We ran r²SCAN shifted to the HSE06 gap on La2CuS4 (P21/c, No. 14) and found that its n(0) is 2.67, its high-frequency dielectric constant ε∞ is 7.12, its real refractive index (589 nm) is 2.90, its long-wavelength birefringence is 0.045, its refractive-index anisotropy at 589 nm is 0.061 and its direct optical absorption onset E_onset at 1 μm⁻¹ is 2.68 eV.

When a self-trapped hole in ScOCl (Pmmn) is calculated with r²SCAN+rVV10, the polaron stabilization energy is 0.78 eV, the trap level above the valence band edge is 2.19 eV, the strain energy of the distorted lattice is 1.41 eV and the hopping activation energy Ea is 0.22 eV.

We ran hybrid DFT (HSE06) on niobium at the hafnium position (Nb_Hf) in α-HfMo2O8 (site 4f at 1/3 2/3 0.03) and found that its charge-state transition level (1+/0) referenced to the VBM is 3.62 eV, its donor ionization energy (1+/0) is 1.04 eV, its acceptor ionization energy (0/1-) is 4.42 eV and its charge-state transition level (0/1-) under the CBM is 0.24 eV.

We ran DFT (r2SCAN) on Y2NiGa2 (C2/m, No. 12) and found that its lightness (L*) is 76, its CIELAB a* is 0.00, its b* coordinate in CIELAB colour space is 6 and its CIE 1976 a,b chroma is 6.

When Rb2Zn3(P2O7)2 (P21) is calculated with r²SCAN shifted to the HSE06 gap, the n(0) is 1.56, the high-frequency dielectric constant ε∞ is 2.42, the real refractive index (589 nm) is 1.57, the long-wavelength birefringence is 0.007, the refractive-index anisotropy at 589 nm is 0.007 and the Abbe number Vd is 76.

When RbSrTiCl6 (Cc) is calculated with r²SCAN+U+rVV10, the energy above hull (E_hull) is 43 meV atom⁻¹ and the crystallographic density Dx is 3.04 g/cm3.

We ran PET-MAD-S 1.6 (machine-learned potential) on NbRu2Cu (Fm-3m, No. 225) and found that its incompressibility is 204 GPa.

When the (10-11) facet of Ag6SbF12 (R-3, No. 148) (outermost layer AgF, subsurface Ag and, on the other side, outermost layer F, subsurface F) is calculated with DFT (r2SCAN), the average surface formation energy is 0.27 J/m^2 and the tensile surface stress averaged over both faces and all in-plane directions is 0.1 N/m.

When Li(NH3)2Cl (C2/c, No. 15) is calculated with r²SCAN+rVV10, the ΔEf is -0.71 eV/atom.

When AsI3 (R-3) (on the r2SCAN+rVV10 structure) is calculated with DD-r²SCANH with spin-orbit coupling, the calculated minimum direct band gap is 2.87 eV.

We ran DFT (r2SCAN) on MgTi2Co2Ir2Al (P-4m2, No. 115) and found that its electron occupation of the 3d subshell per titanium atom is 2.9, its centroid of the occupied Ti 3d PDOS (EF = 0) is -2.50 eV, its electron occupation of the 3d subshell per cobalt atom is 7.9, its centroid of the occupied Co 3d PDOS (EF = 0) is -1.91 eV, its electron occupation of the 5d subshell per iridium atom is 8.2 and its centroid of the occupied Ir 5d PDOS (EF = 0) is -3.31 eV.

We ran DFT (r2SCAN) on AgScS2 (R-3m, No. 166) and found that its nearest-neighbour Ag–S distance is 2.35 Å and its nearest-neighbour Sc–S distance is 2.58 Å.

When Ag2RhF6 (P42/mnm, No. 136) is calculated with DFT (r2SCAN), the average spin moment per Rh atom including induced moments is 1 Bohr magnetons.

When electron transport in ZnSnAs2 (R3m, No. 160) is calculated with r²SCAN+SOC (remark: The undoped crystal's own electrons and holes change the coefficient by 10 μV/K or more up to 10¹⁹ per cm³ at 300 K, up to 10²⁰ at 600 K and up to 10²⁰ at 900 K, and the second set's often at heavier doping and lower temperature too. Those values hang on the gap, and on giving electrons and holes the same relaxation time. r2SCAN usually makes a gap too narrow. HSE06 gives these bands a gap of 0.04 eV), the S (300 K, doping 1e+18 cm⁻³) is -101 μV/K, the S (300 K, doping 1e+19 cm⁻³) is -195 μV/K, the S (300 K, doping 1e+20 cm⁻³) is -95 μV/K and the S (300 K, doping 1e+21 cm⁻³) is -24 μV/K.

We ran r²SCAN+U+rVV10 on CuFeI2Br2 (P1, No. 1) and found that its average QTAIM charge of Cu is 0.52 e, its average QTAIM charge of Fe is 1.24 e, its average QTAIM charge of I is -0.36 e and its average QTAIM charge of Br is -0.52 e.

We ran r²SCAN+rVV10 on a P63/mcm Hf5Si3(10-11)/P-3m1 HfS2(0001) junction and found that its shortest film–substrate distance is 2.46 Å and its interface dipole is -1.50 eV.

When TaSe3 (Pmmn) is calculated with r²SCAN+rVV10, the Ta 5d PDOS at EF (states/eV/Ta atom) is 0.23 and the Se 4p PDOS at EF (states/eV/Se atom) is 0.38.

When Cs2PbAt2Cl2 (I4/mmm, No. 139) is calculated with r²SCAN+rVV10, the ⟨V_Bader⟩(Cs) is 40.9 Å³, the ⟨V_Bader⟩(Pb) is 24.3 Å³, the ⟨V_Bader⟩(At) is 65.3 Å³ and the ⟨V_Bader⟩(Cl) is 33.1 Å³.

We ran DFT (r2SCAN) on the (1-10) facet of Ti15Sn4WO40 (P1, No. 1) (remark: may be polar) and found that its specific surface energy is 1.12 J/m^2.

When chalcopyrite-type LiPN2 is calculated with hybrid DFT (HSE06), the calculated Eg is 5.14 eV.

When La2N2Se (C2/c, No. 15) (at 600 K) is calculated with DFT (r2SCAN), the phonon thermal conductivity in the a direction inside one 100 nm grain is 1.3 W/mK, the grain-interior phonon thermal conductivity parallel to b at 100 nm grain size is 1.4 W/mK and the lattice thermal conductivity along the c axis within a single 100 nm grain is 1.4 W/mK.

We ran DFT (r2SCAN) on Y5Fe2Cu (I4/mcm) and found that its electron occupation of the 4d subshell per yttrium atom is 2.1, its centroid of the occupied Y 4d PDOS (EF = 0) is -1.55 eV, its electron occupation of the 3d subshell per iron atom is 6.8, its centroid of the occupied Fe 3d PDOS (EF = 0) is -2.43 eV, its electron occupation of the 3d subshell per copper atom is 9.7 and its centroid of the occupied Cu 3d PDOS (EF = 0) is -3.11 eV.

When NbTi6Mo (P4/mmm, No. 123) is calculated with DFT (PBEsol), the calculated Eg is 0.00 eV.

We ran DFT (r2SCAN) on AgPdInO4 (Imma) and found that its average on-site IFC (Ag) is 68 N/m, its average on-site IFC (Pd) is 543 N/m, its average on-site IFC (In) is 252 N/m and its average on-site IFC (O) is 196 N/m.